Simulation summary

We ran LDA on trigonal MoSiO2 [#156] and found that its cell volume is 43.81 Å³ and its number of atoms in the cell is 4.

We ran r2SCAN on tetragonal FrGaH4 [#137] and found that its cell volume (Z = 2) is 256.4 Å³.